formula & space group & system & experimental value & method & remark & result \\
\hline
Sr2Zn3Sn & Fmmm & - & - & r2SCAN & metallic, and in good metals electrons carry most of the heat & bulk over shear modulus 1.61; longitudinal sound speed 3.73 km/s; transverse sound speed 2.18 km/s; mean sound speed 2.41 km/s; Debye temperature 241 K; minimum lattice thermal conductivity 0.51 W/(m K) \\
tungstenite (tungsten disulfide) & P63/mmc & In atom occupying a W lattice site & - & DD-RSH-CAM & further charges may be stable & zero phonon line (electron capture at charge 0) 1.14 eV; relaxation energy (electron capture at charge 0) 0.06 eV; emission peak if radiative (electron capture at charge 0) 1.08 eV; emission width at 300 K (electron capture at charge 0) 0.13 eV \\
magnesium antimonide & R-3c & - & Mg3Sb2 (P-3m1): hole mass = 0.57 m_e (approximate) & r2SCAN+rVV10 & - & electron density of states mass 0.76 m_e; effective density of conduction states at 300 K 1.7e+19 per cm³; distance to the next conduction band 0.00 eV; hole mass 0.35 m_e; hole density of states mass 0.61 m_e; effective density of valence states at 300 K 1.2e+19 per cm³ \\
ThRu4B4 & I41/acd & - & - & r2SCAN & - & colour CIELAB (L*) 79; colour CIELAB (a*) 0.00; colour CIELAB (b*) 5; colour CIELAB (C*) 5 \\
Mn2TaAl & P4/mmm & - & - & r2SCAN & - & resistivity times mean free path along worst axis 11.9 ×10⁻¹⁶ Ω m²; spin polarisation of current 25 % \\
HfNbMn & I4mm & - & - & r2SCAN & - & reflectance (450 nm) 62 %; reflectance (550 nm) 57 %; reflectance (633 nm) 58 %; reflectance (650 nm) 58 % \\
a-TeO2 & - & Cl interstitial defect, averaged over sites, EF = E_VBM, relative to Cl2 molecules & - & HSE06 & this method failed its lab check; a learned potential made the glass & formation energy (charge 0) 1.02 eV; formation energy (charge -1) 1.60 eV \\
InAl3BAs5 & R3m & +0.75% shear strain between [11-20] and [1-100] & - & mBEEF & doubtful: the k-mesh, or the interpolation on it, may be too coarse & energy relative to the unstrained cell 0.113 meV/atom; shear stress 0.278 GPa \\
NaTlCdTe2 & C2/m & - & - & r2SCAN+rVV10 & - & electrons per atom (filled shells, Tl 6s) 1.9; band centre from the valence band top (filled shells, Tl 6s) -4.82 eV; electrons per atom (filled shells, Tl 6p) 1.2; electrons per atom (filled shells, Cd 4d) 10; band centre from the valence band top (filled shells, Cd 4d) -8.57 eV; electrons per atom (filled shells, Te 5s) 1.8 \\
BiSeI & Pnma & electrons & - & HSE06 + SOC & - & highest power factor over relaxation time (300 K) 12 ×10¹⁰ W/(m K² s); highest power factor over relaxation time (600 K) 20 ×10¹⁰ W/(m K² s); highest power factor over relaxation time (900 K) 25 ×10¹⁰ W/(m K² s) \\
Nb3Mo3SnSi & R3 & - & - & r2SCAN & - & states at the Fermi level 0.38 per eV per atom \\
HfWO4(0 1 0) surface & Cmmm & - & - & r2SCAN & - & surface energy 1.16 J/m² \\
C18H26N2O10P2 & P-1 & - & - & r2SCAN+rVV10 & - & distance to the next valence band 0.00 eV \\
RbMgCuTe2 & I-4m2 & - & - & WC & - & calculated smallest direct gap 1.444 eV \\
Pb5S2Br6 & C2/m & - & - & r2SCAN+rVV10 & - & field gradient Vzz (S) -2.51 ×10²¹ V/m²; field gradient's asymmetry (S) 0.71; quadrupole coupling size (S) 4.21 MHz; highest NQR line (S) 2.28 MHz \\
wurtz-stannite AgCd2GaSe4 & Pmn21 & - & - & r2SCAN+rVV10 & - & vibrational free energy (50 K) 23 meV/atom; vibrational free energy (100 K) 16 meV/atom; vibrational free energy (200 K) -11 meV/atom; vibrational free energy (298 K) -50 meV/atom; vibrational free energy (600 K) -211 meV/atom; vibrational free energy (1000 K) -485 meV/atom \\